Computed values

Valence-band holes in monoclinic Al4(P2S6)3 (C2, monoclinic) was studied in r²SCAN + SOC, where its peak relaxation-time-normalized power factor at 300 K equals 15 ×10¹⁰ W/(m K² s), its peak relaxation-time-normalized power factor at 600 K equals 25 ×10¹⁰ W/(m K² s) and its peak relaxation-time-normalized power factor at 900 K equals 27 ×10¹⁰ W/(m K² s).

orthorhombic Ag2SnSiTe4 (Fmm2, orthorhombic) was studied in HSE06 + SOC, where its intrinsic thermopower at 600 K equals -83 uV/K and its intrinsic thermopower at 900 K equals -67 uV/K.